Simulation summary

CsLa6Ta11WO40 (P-1) by r²SCAN => total spin moment 0.00 μB/formula unit
Th3Ni3Sb4 (I-43d) by r2SCAN+rVV10 => total magnetic moment 0.00 μB/formula unit
tetragonal FeCu2Ga (P4/mmm) by LDA (remark: other calculations of this phase find no net moment) => magnetic moment 1.37 μB per formula unit
BaSrLa2Co4O10 (I4/mmm) by r2SCAN+rVV10 (remark: doubtful: the run may have ended in a false, metastable or unconverged electronic or spin state; another spin order may be lower) => magnetic moment 12.67 μB/formula unit
orthorhombic CsCuTiSe3 (Cmcm) by r²SCAN => total spin moment 0.00 μB/formula unit
monoclinic Ni3Pd7 (C2/m) by r²SCAN => net magnetic moment 5.26 μB per formula unit
LaCoNi2 (R-3m) by r²SCAN => magnetic moment 0.00 μB/formula unit
monoclinic Cd3O2S (Cc) by r²SCAN => total magnetic moment 0.00 μB per formula unit
ZnScO2 (Immm) by r²SCAN => magnetic moment per formula unit 0.00 μB
orthorhombic Mo3Fe2CoB3 (Amm2) by TPSS (remark: another spin order may be lower) => total spin moment 2.90 μB/formula unit
orthorhombic Ba3BiMn3N3 (Fmmm) by r²SCAN => magnetic moment 0.00 μB/formula unit
tetragonal Li3TaTe4 (I-42m) by r²SCAN => total spin moment per formula unit 0.00 μB
trigonal SrC3F (P-3m1) by r²SCAN => magnetic moment 0.00 μB/formula unit
tetragonal Mn3B2 (P4/mbm) by r²SCAN => total magnetic moment 5.61 μB per formula unit
rhombohedral Ti2SbTe2 (R-3m) by r2SCAN+rVV10 => total spin moment 0.00 μB/formula unit
orthorhombic YNiBO4 (Pnma) by r2SCAN+U => magnetic moment 0.00 μB/formula unit
tetragonal HfGe2O6 (P42/mnm) by HSE06 => net moment per formula unit 0.00 μB
K2NbO3F (I4mm) by PBEsol => total spin moment 0.00 μB per formula unit
EuRe4Si2 (Cmmm) by PBE => total spin moment 0.00 μB per formula unit
Zn2FeScO5 (P3m1) by r2SCAN+U => net moment per formula unit 0.00 μB
cubic Hf4CoZn3 (Im-3m) by r²SCAN => total magnetic moment per formula unit 0.00 μB
rhombohedral Na3SbSeS3 (R3m) by HSE06 => magnetic moment 0.00 μB per formula unit
monoclinic Cr2Pu2S5 (P21/m) by r²SCAN => total spin moment 18.0 μB/formula unit
tetragonal palladium(IV) fluoride (PdF4) (P41212) by r²SCAN => total magnetic moment 0.00 μB/formula unit